First-principles data

Cu4Ge (I4/m) | DFT-r2SCAN | volume of the unit cell: 121.6 Å³ | number of atoms in the cell: 10
Pt3S4 (Fd-3m) | DFT-PBEsol | conventional cell volume (Z = 8): 981.6 Å³
Ca2Ir2B (C2/c) | DFT-r2SCAN | cell volume: 360.4 Å³ | number of atoms in the cell: 20
monoclinic YRhMoO6 (yttrium rhodium molybdenum oxide) (P21/c) | DFT-r2SCAN | volume of the conventional unit cell: 420.8 Å³ | number of formula units Z: 4